Simulation summary

According to r2SCAN+rVV10 shifted to the HSE06 gap, C12H10O12Pb3 [C2/c, no. 15] has a RI at 589 nm (vibration direction 22° from a) of 1.84, a principal index of refraction at λ = 589 nm with vibration direction 25° from c of 1.87 and a refractive index at 589 nm for light polarized along b of 1.89.
According to r2SCAN shifted to the HSE06 gap, Cu3VTe2S2 [Cmm2, no. 35] has a RI at 589 nm (along a) of 4.84, a refractive index at 589 nm for light polarized along b of 4.20 and a refractive index n in the crystallographic c direction at λ = 589 nm of 4.46.
At the r2SCAN+rVV10 shifted to the HSE06 gap level, Li2PbNpBr8 [P-1, no. 2] shows a refractive index at 589 nm in a direction 36° from the b axis of 1.97, a principal index of refraction at λ = 589 nm with vibration direction 20° from c of 2.07 and a RI at 589 nm (vibration direction 38° from a) of 2.09.
According to r2SCAN+rVV10 shifted to the HSE06 gap, SnSbS2Cl [P2_1/m, no. 11] has a RI at 589 nm (vibration direction 8° from a) of 2.77, a refractive index at 589 nm nearly normal to the ab plane of 3.06 and a refractive index at 589 nm for light polarized along b of 5.37.
At the r2SCAN+rVV10 shifted to the HSE06 gap level, MgCd2Se2S [Cmc2_1, no. 36] shows a RI at 589 nm (along a) of 2.43, a refractive index at 589 nm for light polarized along b of 2.43 and a refractive index n in the crystallographic c direction at λ = 589 nm of 2.44.
At the r2SCAN+rVV10 shifted to the HSE06 gap level, Nd(HSeO3)(SeO3)·2H2O [P2_12_12_1, no. 19] shows a RI at 589 nm (along a) of 1.77, a refractive index at 589 nm for light polarized along b of 1.75 and a refractive index n in the crystallographic c direction at λ = 589 nm of 1.72.
At the r2SCAN shifted to the HSE06 gap level, AcAlH6 [R-3m, no. 166] shows a n_o(589 nm) of 2.21 and a refractive index n in the crystallographic c direction at λ = 589 nm of 2.25.
At the r2SCAN+U shifted to the HSE06 gap level, NiV(PO4)2 [P2_1/m, no. 11] shows a refractive index at 589 nm for light polarized along b of 1.84, a RI at 589 nm (vibration direction 28° from a) of 1.92 and a principal index of refraction at λ = 589 nm with vibration direction 30° from c of 2.15.